DFT results

r²SCAN predicts that FePd2Cu in I4/mmm has a density of 10.22 g/cm³, an energy above competing phases of -19 meV/atom, a cohesive energy of 4.36 eV/atom and a states at Fermi level of 0.40 per eV per atom.
r²SCAN gives orthorhombic VSbO4 in Pnna a density of 5.24 g/cm³ and a cohesive energy of 5.15 eV/atom. When VSbO4 (P42/mnm) is measured, the density is 5980 kg/m³, or 5.98 g/cm³.
r2SCAN+U predicts that NaFeGe2O6 in C2/c has a density of 4.52 g/cm³ and an energy above competing phases of -25 meV/atom.
r2SCAN+rVV10 predicts that rhombohedral Tl2Lu3AsSe4 in R-3m has a density of 8.28 g/cm³, an energy above competing phases of 2 meV/atom and a cohesive energy of 4.79 eV/atom.
r²SCAN gives hexagonal ScPtGa in P-62m a density of 9.93 g/cm³, an energy above competing phases of -63 meV/atom, a cohesive energy of 5.33 eV/atom and a states at Fermi level of 0.69 per eV per atom.
r²SCAN predicts that C15 LaOs2 in Fd-3m has a density of 14.97 g/cm³, a cohesive energy of 6.75 eV/atom and a states at Fermi level of 1.072 per eV per atom.
r2SCAN+rVV10 gives AlOI in Pca21 a density of 4.17 g/cm³, an energy above competing phases of 80 meV/atom and a cohesive energy of 4.80 eV/atom.
r2SCAN+rVV10 predicts that tetragonal Li2MnN2 in I-4 has a density of 3.20 g/cm³, an energy above competing phases of 64 meV/atom, a cohesive energy of 3.87 eV/atom and a states at Fermi level of 0.15 per eV per atom.
r²SCAN gives hexagonal ZrTiGa in P63/mmc a density of 6.44 g/cm³, a cohesive energy of 4.87 eV/atom and a states at Fermi level of 0.91 per eV per atom.
GGA-PBE predicts that NaFe(CN)3 in R-3m has a density of 2.11 g/cm³, an energy above competing phases of 167 meV/atom and a cohesive energy of 5.68 eV/atom. In experiments on NaFe(CN)3 (phase not stated), the density is 2.22 g/cm³ (theoretical (crystallographic) density).
r²SCAN predicts that ScFeH3 in Pm-3m has a density of 4.52 g/cm³, an energy above competing phases of 87 meV/atom, a cohesive energy of 3.53 eV/atom and a states at Fermi level of 0.03 per eV per atom.
r2SCAN+U gives monoclinic Rb2FeGaO4 in Pc a density of 4.43 g/cm³ and an energy above competing phases of 26 meV/atom.